Simulation summary

When iridium (Ir) (P6₃/mmc) is calculated with r2SCAN, the density of states at the Fermi level is 0.94 per eV per atom.
When PdFeNb₆ (I4/mmm) is calculated with r2SCAN, the density of states at the Fermi level is 1.01 per eV per atom.